Simulation summary

Q: What does PET-MAD-S 1.6 (machine-learned potential) give for intermetallic TiTa2Mo in Pm-3m, No. 221?
A: The conventional cell volume (16 atoms) is 276.4 Å³ and the volume per atom is 17.27 Å³.

Task: estimate the r²SCAN+rVV10 result for C16H16N2O4 in P-1, No. 2.
Answer: conventional cell volume (Z = 1) 328.3 Å³

Task: estimate the DFT-r2SCAN result for the lanthanum hafnium nitride La4HfN5 in C2/m, No. 12.
Answer: conventional cell volume 337.2 Å³ and number of formula units Z 2

Task: estimate the DFT-r2SCAN result for the strontium tantalum copper arsenide SrTaCu2As3 in P2221, No. 17.
Answer: conventional cell volume (Z = 2) 298.6 Å³